Calculated properties

r2SCAN+rVV10 with HSE06 band edges run on α-Pt2Si(112) on a tetragonal Ga2AsP(100) [zincblende (110)] substrate (remark: this method failed a lab check: a barrier's change between two metals on one substrate) finished: n-type barrier height = 0.97 eV, p-type barrier height = 0.79 eV
r2SCAN+rVV10 run on a-GeAsTeSe (atomic ratio Ge:As:Te:Se = 26:5:44:25) (remark: a learned potential made the glass) finished: site-averaged As Born charge = 1.09 e, site-averaged Ge Born charge = 2.25 e, site-averaged Se Born charge = -1.59 e, site-averaged Te Born charge = -0.54 e
SevenNet-l3i5 (machine-learned potential) run on BiHgNaF6 (space group P3) finished: lowest Γ-point phonon frequency excluding acoustic modes (imaginary reported as negative) = 43.88 1/cm
r2SCAN+rVV10 run on Au2BaSb2 (space group P21/m) finished: Ba 5p orbital occupancy per atom = 6.0, EF-referenced center of mass of the occupied Ba 5p partial DOS = -13.89 eV, Au 5d orbital occupancy per atom = 9.7, EF-referenced center of mass of the occupied Au 5d partial DOS = -4.93 eV, Sb 5s orbital occupancy per atom = 1.8, EF-referenced center of mass of the occupied Sb 5s partial DOS = -9.52 eV
DFT (r2SCAN) run on Y3Ag4Ge2Si2 (space group Immm) finished: EFG tensor eigenvalue Vzz for Ag = -3.05 ×10²¹ V/m², asymmetry parameter η of the Ag EFG tensor = 0.21, EFG tensor eigenvalue Vzz for Ge = 8.70 ×10²¹ V/m², asymmetry parameter η of the Ge EFG tensor = 0.63, modulus of the germanium nuclear quadrupole coupling e²Qq/h = 41.2 MHz, highest nuclear quadrupole resonance frequency of germanium = 6.65 MHz
DFT (r2SCAN) run on TiMnCo4Ge2 (space group I41/amd), (102) surface finished: work function = 4.5 eV
DFT (r2SCAN) run on Li4LaP2 (space group R-3m), (0001) surface finished: work function = 2.0 eV
DFT (r2SCAN) run on β-AlAu2 finished: shortest Au–Al distance = 2.65 angstrom
r2SCAN+rVV10 run on corundum-type Mg4Nb2O9(0001) with a hexagonal nickel arsenide (10-10) overlayer (remark: this method failed a lab check: work of separation) finished: separation work = 0.44 J m-2
DFT (r2SCAN) run on Cd5Se4S (space group I-4) finished: computed band gap = 1.1 eV
DFT (r2SCAN) run on La3Al2Sn4 (space group C2/m) finished: orbital-resolved DOS at EF for La 5d (eV⁻¹ per La atom) = 0.52, orbital-resolved DOS at EF for La 4f (eV⁻¹ per La atom) = 0.20, orbital-resolved DOS at EF for Al 3p (eV⁻¹ per Al atom) = 0.24, orbital-resolved DOS at EF for Sn 5s (eV⁻¹ per Sn atom) = 0.11, orbital-resolved DOS at EF for Sn 5p (eV⁻¹ per Sn atom) = 0.29
HSE06 + spin-orbit coupling run on C20H12FeN8Pt (space group P-1), conduction-band electrons (remark: The electrons are so heavy that they may hop rather than move in bands, which the calculation assumes) finished: thermoelectric power at 300 K and a carrier density of 1e+18 cm⁻³ = -736 μV K⁻¹, thermoelectric power at 300 K and a carrier density of 1e+19 cm⁻³ = -537 μV K⁻¹, thermoelectric power at 300 K and a carrier density of 1e+20 cm⁻³ = -338 μV K⁻¹, thermoelectric power at 300 K and a carrier density of 1e+21 cm⁻³ = -125 μV K⁻¹